DFT results

When Y3Sb2P (P-3m1) is calculated with r2SCAN+rVV10, the E_hull is 36 meV per atom, the cohesive energy per atom is 5.22 eV/atom, the N(E_F) is 0.13 per eV per atom, the γ_bare is 1.80 mJ/(mol K²), the volumetric mass density is 5.53 g/cc and the formation energy per atom including spin-orbit coupling is -1.531 eV/atom.
We ran r2SCAN on Nb5Al4 (P63/mcm) and found that its E_hull is 63 meV per atom, its cohesive energy per atom is 5.49 eV/atom, its N(E_F) is 0.52 per eV per atom, its γ_bare is 11.07 mJ/(mol K²) and its volumetric mass density is 6.24 g/cc.
We ran PBEsol+DMFT on TiAl3 (Fmmm) and found that its Sommerfeld constant is 4.460 mJ/(mol K²).
When TlNd (Pm-3m) is calculated with r2SCAN, the C_V,m at 50 K is 34.6 J/(mol K), the C_V,m at 100 K is 45.0 J/(mol K), the C_V,m at 200 K is 48.6 J/(mol K), the C_V,m at 298 K is 49.2 J/(mol K), the C_V,m at 600 K is 49.8 J/(mol K) and the C_V,m at 1000 K is 49.8 J/(mol K).
We ran harmonic phonons in HSE06 (with PBEsol+U's Born charges) on ScCu2O4 (C2/c) and found that its phonon entropy at 298 K calculated with the HSE06 hybrid functional is 118.3 J/(mol K), its isochoric phonon heat capacity at 298 K (harmonic, HSE06 hybrid functional) is 130.2 J/(mol K), its upper-to-lower edge frequency ratio of the lowest phonon band gap (HSE06, 1 if no gap) is 1, its HSE06 highest zone-center phonon frequency without the non-analytical correction is 698 cm⁻¹, its HSE06 most negative phonon frequency (0 if no imaginary modes) is 0 cm⁻¹ and its minimum Γ-point optical mode frequency with the HSE06 hybrid functional (imaginary modes negative) is 153 cm⁻¹.
We ran r2SCAN on SrMg3Al2 (C2/m) and found that its E_hull is 48 meV per atom, its cohesive energy per atom is 2.46 eV/atom, its N(E_F) is 0.38 per eV per atom, its γ_bare is 5.34 mJ/(mol K²) and its volumetric mass density is 2.32 g/cc.
When Rh4CaB4 (P42/n) is calculated with r2SCAN, the E_hull is 11 meV per atom, the cohesive energy per atom is 5.98 eV/atom, the N(E_F) is 0.38 per eV per atom, the γ_bare is 8.01 mJ/(mol K²) and the volumetric mass density is 7.38 g/cc.
When YTe3 (Cmcm) is calculated with r2SCAN+rVV10, the E_hull is 0.0 meV per atom, the cohesive energy per atom is 4.05 eV/atom, the N(E_F) is 0.20 per eV per atom, the γ_bare is 1.92 mJ/(mol K²), the volumetric mass density is 6.53 g/cc and the formation energy per atom including spin-orbit coupling is -1.075 eV/atom.